Calculated properties

MgMnTe₂ (No. 115) by r2SCAN+rVV10 -> unit-cell volume 128.6 Å³, number of atoms in the cell 4
La₂H₂Se (No. 164) by DFT-r2SCAN -> unit cell volume 102.7 Å³, number of formula units Z 1
ZrTiGeO₆ (No. 149) by DFT-r2SCAN -> unit cell volume 97.02 Å³, number of atoms in the cell 9
Sr2Au3Sb (Fmmm) by DFT-r2SCAN -> cell volume 1293 Å³, number of formula units Z 8, volume per atom 26.93 Å³
Hf₂CoSb (No. 11) by r2SCAN+rVV10 -> volume of the unit cell (Z = 2) 152.2 Å³, volume per atom 19.02 Å³
LiSePS (No. 6) by PET-OMAD-S (machine-learned potential) -> unit cell volume (Z = 1) 73.43 Å³
InAl2PSb2 (Imm2) by DFT-PBEsol -> volume of the conventional unit cell 331.2 Å³, number of formula units Z 2
GGG (gadolinium gallium garnet) by DFT (LDA) -> cell volume V (160 atoms) 1826 Å³
Zn₂TeS (No. 122) by r2SCAN+rVV10 -> unit-cell volume 374.2 Å³, number of atoms in the cell 16, volume per atom 23.39 Å³
GdAgGe (No. 189) by optB88-vdW -> unit cell volume (9 atoms) 192.0 Å³, volume per atom 21.33 Å³
Si₄Ge₅C (No. 160) by GFN1-xTB (tight binding) -> conventional cell volume (hexagonal axes, 30 atoms) 637.9 Å³
GaVMoO₇ (No. 40) by DFT-PBE -> unit cell volume 730.0 Å³, number of formula units Z 4
Ta3PdSi3 (C2/m) by DFT-PBEsol -> cell volume 421.8 Å³, number of atoms in the cell 28
SiO₂ (silica) (No. 15) by DFT-PBEsol -> cell volume (24 atoms) 364.1 Å³
MnPtNi₆ (No. 225) by DFT-PBEsol -> cell volume (Z = 4) 362.2 Å³
Ca₂LaCu₄Ga₂ (No. 12) by DFT-PBEsol -> volume of the unit cell (18 atoms) 351.1 Å³